Calculated properties

Compound, Symmetry, Method, Result
La2Au4Zn2AlGa, C222, r2SCAN, unit cell volume 419.9 Å³; number of formula units Z 2; volume per atom 21.00 Å³
Sr2PbGeO6, Fm-3m, LDA, unit cell volume 511.5 Å³; number of formula units Z 4
Nb2RuN, P-6m2, r2SCAN+rVV10, unit cell volume 53.75 Å³; number of formula units Z 1
Al5N2As2Sb, R3m, r2SCAN, conventional cell volume (hexagonal axes) 552.8 Å³; number of formula units Z 3; volume per atom 18.43 Å³